| compound | symmetry | case | functional | isomer shift at Sn nuclei (CaSnO3 or SnO2 standard) [mm/s] | Sn quadrupole splitting [mm/s] | Vzz(Sn) [×10²¹ V/m²] | asymmetry parameter of the electric field gradient at Sn |
|---|---|---|---|---|---|---|---|
| Ag2SnGeSe4 | Pmn21 | 119Sn Mössbauer effect | r²SCAN+rVV10 | 3.34 | 0.81 | -9.77 | 0.12 |
| AgAu7Ga2Sn2 | I4/mmm | 119Sn Mössbauer spectrum | r2SCAN | 2.47 | 0.06 | -0.71 | 0.39 |
| BaSnAsO | P63mc | 119Sn Mössbauer effect | r²SCAN+rVV10 | 2.20 | 0.56 | -6.71 | 0.00 |
| La2CoSnO6 | C2/m | 119Sn Mössbauer spectrum | r2SCAN | 0.18 | 0.18 | -1.99 | 0.74 |
| tin(IV) selenide (SnSe2) | I-42d | 119Sn Mössbauer effect | r²SCAN+rVV10 | 1.57 | -0.12 | 1.40 | 0.00 |
| InSnS3 | P-31m | 119Sn Mössbauer effect | r²SCAN+rVV10 | 1.61 | 0.99 | -12.0 | 0.00 |